DFT results

r²SCAN predicts that Pu2N2F [C2/m] has a m(Pu) of 3.95 Bohr magnetons, a m(N) of -0.20 Bohr magnetons and a m(F) of 0.03 Bohr magnetons.

r²SCAN+U gives MnMgAg2Cl6 [#146] a hull distance of 26 meV atom⁻¹ and a theoretical density of 3.81 g/cc.

r²SCAN predicts that the (110) surface of TmNi4Au [F-43m] (ending in half a plane of Ni over TmNi2Au) has a Ni surface-atom displacement along the outward normal, referenced to the slab center of -0.18 Å.

r²SCAN+rVV10 predicts that C2H20CuLi2N6O22P6 [#2] has a stiffness matrix element C45 of -0.9 GPa, a stiffness matrix element C46 of 6.6 GPa and a stiffness matrix element C56 of 5.4 GPa.

LDA (VWN) predicts that Al5Cu6Ta [#65] ((001) plane strained biaxially by +2.4%) has a density of states within about 0.4 eV of the Fermi energy of 0.410 states/eV per atom.

rVV10 gives SnHfS3Se [#6] a ΔHf of -0.97 eV per atom.

r²SCAN + spin-orbit coupling predicts that mobile electrons in C6H16O4SSn [#2] has a thermopower at room temperature for a doping level of 1e+18 cm⁻³ of -480 μV K⁻¹, a thermopower at room temperature for a doping level of 1e+19 cm⁻³ of -285 μV K⁻¹, a thermopower at room temperature for a doping level of 1e+20 cm⁻³ of -115 μV K⁻¹ and a thermopower at room temperature for a doping level of 1e+21 cm⁻³ of -20 μV K⁻¹.

r²SCAN gives Co4As3PS4 [#8] a mean atomic volume of 14.4 Å^3/atom.

r²SCAN gives V4Sr4O11 [#166] (remark: the magnetic order is undecided) a magnetic moment of 0.00 μB/atom.

HSE gives La2YbSnO6 [R-3] a theoretical bandgap energy of 1.49 eV.

r²SCAN predicts that Fe2SmH6 [#191] has a ΔHf of -0.32 eV per atom.

r²SCAN gives PtFe4Cr [#216] an unsigned on-site spin magnetic moment (Cr, w/ SOC) of 3.43 Bohr magnetons, an unsigned on-site spin magnetic moment (Fe, w/ SOC) of 2.74 Bohr magnetons, an unsigned on-site spin magnetic moment (Pt, w/ SOC) of 0.33 Bohr magnetons and a total spin moment M_spin with spin–orbit coupling (SOC) of 7.40 μB per formula unit.

r²SCAN predicts that Mg2Ge3O8 [C2/m] (at 600 K) has a 50% quantile of the κL-weighted phonon frequency distribution for a 100 nm grain size of 100 cm^-1 and a 90% quantile of the κL-weighted phonon frequency distribution for a 100 nm grain size of 304 cm^-1.

r²SCAN gives MgPb4Se5 [#166] (remark: without LO-TO splitting) a highest Γ-point phonon frequency of 233 cm^-1.

r²SCAN predicts that Co8Mg [#139] has a magnetic moment of 1.55 μB/atom.

GGA-PBEsol gives Mo3Ir [Pm-3n] (remark: without LO-TO splitting) a highest Γ-point phonon frequency of 287 cm^-1.

r²SCAN+rVV10 gives C12H11ClN2O3 [#4] a mean atomic volume of 9.8 Å^3/atom.

WC gives Hf4CN [#119] (remark: doubtful: it includes the strain energy of another functional's geometry) a ΔHf of -1.10 eV per atom.

r²SCAN predicts that IrPd3Ge2 [Ibam] has a real part of the dielectric constant at a wavelength of 633 nm of 8.2 and an imaginary part of the dielectric function at 633 nm of 29.

r²SCAN+rVV10 gives Pa-3 RuS2(100) on P-43m Cu3TaSe4(100) a shortest distance across the interface of 2.27 Å.

GGA-PBEsol gives GaAgCsFrF6 [#216] a low-frequency dielectric constant of 9.1.

r²SCAN gives Ga3Pd8La3 [#12] an interband contribution to ε2 at 3 eV of 14 and an interband contribution to ε2 at 5 eV of 6.8.

GGA-PBEsol predicts that SnHfPb2O6 [#44] (at the lattice parameters of Pb2HfTiO6) has a theoretical bandgap energy of 1.34 eV.

PET-OMat-S (machine-learned potential) gives TiTa2Mo6 [P-31m] a B0 of 220 GPa.

HSE predicts that Tl3KRb2Br6 [#12] has a theoretical bandgap energy of 4.13 eV.

GGA-PBEsol gives ZrNb3C2N2 [P3m1] (on the lattice of TaNb3C2N2) a ρ(300 K) of 49.0 μΩ·cm.

r²SCAN predicts that InBF4 [Pnma] has a phonon cut-off frequency ν_max of 1143 cm^-1, a highest Γ-point LO phonon wavenumber of 1143 cm^-1, a mean phonon frequency of 371 cm^-1, a ΘD from the first moment of the phonon DOS of 711 K, a maximum phonon gap of 237 cm^-1 and a zero-point energy (ZPE) of 68.9 meV atom⁻¹.

DFT-LDA predicts that MgHg5SeTe5 [P3m1] has a mean atomic volume of 32.3 Å^3/atom.

r²SCAN+rVV10 with HSE06 band edges gives a silver sulfate (011)/tetragonal barium titanate (110) stack a ΔEv (Ag2SO4 relative to BaTiO3) of -0.460 eV and a ΔEc (Ag2SO4 relative to BaTiO3) of -0.582 eV.

r²SCAN with the gap of HSE06, with independent particles predicts that Zn(N3)2 [C2] has a k (film, λ = 365 nm) of 0.00 and a film refractive index at 365 nm of 1.97.

r²SCAN gives Sn4InMg [#12] a stiffness matrix element C11 of 72.7 GPa, a stiffness matrix element C12 of 37.5 GPa, a stiffness matrix element C13 of 48.7 GPa, a stiffness matrix element C22 of 60.0 GPa, a stiffness matrix element C23 of 44.7 GPa and a stiffness matrix element C33 of 49.6 GPa.

r²SCAN+rVV10 predicts that BiY3Te2 [#71] has a stiffness matrix element C44 of 17.8 GPa, a stiffness matrix element C55 of 73.4 GPa and a stiffness matrix element C66 of 17.2 GPa.